formula	space group	theory	net moment [μB/formula unit]
Ba4CuAsS3	P63/mmc	r²SCAN	0.00
GeBrCl4	P1	r2SCAN+D4	0.00